Simulation summary

According to r²SCAN, Fe3Ta (#225) has an E_form of 0.0 eV atom⁻¹.